Computed values

1. HfS2Br2 in C2/m, no. 12, nanosheet, 2-layer-thick film: HSE06+D3 theoretical minimum vertical band gap 2.734 eV
2. Hf-Rh-Pt compound Hf2Rh5Pt in Pbam, no. 55: DFT (r2SCAN) plasma energy 5.17 eV, Fermi-surface rms average of v_F 5.05 ×10⁵ m/s, ρ_0λ product 9.98 ×10⁻¹⁶ Ω m², min. plasma freq. 4.98 eV, largest principal plasma frequency 5.52 eV, resistivity scaling figure of merit ρλ for the best axis 9.08 ×10⁻¹⁶ Ω m²